Simulation summary

hexagonal AlN(10-10) contacted by cubic FeRh(100) was studied in r²SCAN+rVV10 with HSE06 band edges (remark: this method failed a lab check: a barrier's change between two metals on one substrate), where its electron barrier height equals 3.37 eV and its hole barrier height equals 2.27 eV.
A neutral P antisite on the Ru site in YbRu2P2 (No. 139) (25-atom supercell) was studied in HSE, where its DOS within ~0.4 eV of E_F equals 0.306 states/eV per atom.
Zn3Si2GeP6 (No. 5) was studied in DFT-LDA, where its calculated band gap E_g equals 0.50 eV.
Within r²SCAN, Sc2Fe3Si (No. 38) is found to have a magnetic moment of 0.88 μ_B/atom.
LaNiO2 (No. 123) was studied in DFT-LDA, where its elastic tensor component C33 equals 273 GPa, its elastic tensor component C44 equals 60.8 GPa and its elastic tensor component C66 equals 87.7 GPa.
Zr4VC3N2 (No. 166) was studied in PET-OMat-S (machine-learned potential), where its V/N equals 11.9 Å³/atom.
K2NiF4-type Sr2TiO4 (001) (outermost layer O, subsurface Sr, from the bulk band edges) was studied in r²SCAN, where its surface ionization potential (IP) equals 4.08 eV.
V3Cr3Sn2 (No. 155) was studied in r²SCAN, where its nearest-neighbour V–Cr distance equals 2.54 Å and its nearest-neighbour V–Sn distance equals 2.82 Å.
NiZrTeO6 (No. 163) was studied in r²SCAN+U, where its per-atom electron population of the occupied Te(5p) states equals 1.2, its DOS-weighted average of E − E_VBM over occupied Te 5p states equals -5.48 eV, its per-atom electron population of the occupied O(2p) states equals 5.0 and its DOS-weighted average of E − E_VBM over occupied O 2p states equals -2.46 eV.
RaBi2Nb2O9 (Fmm2) was studied in r²SCAN, where its principal component of the electric field gradient at the radium site equals -2.95 ×10²¹ V/m², its Ra-site field-gradient asymmetry parameter equals 0.74, its principal component of the electric field gradient at the bismuth site equals -56.1 ×10²¹ V/m², its Bi-site field-gradient asymmetry parameter equals 0.42, its magnitude of C_Q(Bi) equals 573 MHz and its maximum bismuth nuclear quadrupole resonance (NQR) frequency equals 94.1 MHz.
Ca3PdZn8 (No. 166) was studied in r²SCAN, where its bare Drude plasma energy equals 4.49 eV, its lowest principal unscreened plasma frequency equals 4.06 eV, its lowest bulk plasmon energy equals 11.59 eV, its localized surface plasmon resonance quality factor −ε_1/ε_2 at 633 nm equals 0.94, its solar absorptance at zero transmittance equals 26 % and its visible light transmittance of a 10 nm film equals 28 %.
Within DFT-LDA, ScHf3N4 (No. 166) is found to have a magnetic moment of 0.00 μ_B/atom.
SrFeGe (No. 129) was studied in r²SCAN, where its D(E_F) equals 0.047 per eV per atom.
ScZrSi (P-62m) was studied in r²SCAN, where its D(E_F) equals 0.76 per eV per atom.
Within r²SCAN+rVV10, amorphous Si–Ca–O–N (32.5 at.% Si, 3.2 at.% Ca, 56.6 at.% O and 7.7 at.% N) (remark: a learned potential made the glass; the cells have voids) is found to have a mass per unit volume of 2.46 g/cm^3.
MgHfN2 (No. 166) was studied in HSE, where its calculated minimum direct band gap equals 3.47 eV, its calculated E_gap with SO coupling equals 2.14 eV and its calculated E_g^dir (with SOC) equals 3.36 eV.